| Compound | Symmetry | System | Theory | Remark | Result |
|---|---|---|---|---|---|
| orthorhombic Y2Co5B4 | Fmmm | - | r2SCAN meta-GGA | - | Y 4d orbital occupancy per atom 2.1; occupied Y 4d band centre relative to E_F -3.24 eV; Co 3d orbital occupancy per atom 7.8; occupied Co 3d band centre relative to E_F -2.41 eV; B 2p orbital occupancy per atom 2.6; occupied B 2p band centre relative to E_F -3.98 eV |
| orthorhombic Cd4TeSe3 | Pmm2 | - | r2SCAN and r2SCAN+rVV10 | signs depend on the cell's orientation | clamped-ion electro-optic coefficient r42 3.58 pm/V; clamped-ion electro-optic coefficient r51 -3.55 pm/V; clamped-ion electro-optic coefficient r23 3.58 pm/V; clamped-ion electro-optic coefficient r13 -3.52 pm/V; clamped-ion electro-optic coefficient r33 0.04 pm/V |
| LaPd3Si | P4mm | (110) surface | GGA-PBEsol | - | γ_surf 1.42 J m⁻² |
| cubic Cs2NaUBr6 | Fm-3m | - | r2SCAN+U | - | E_above_hull 2 meV atom⁻¹; crystal density 4.33 g/cm3 |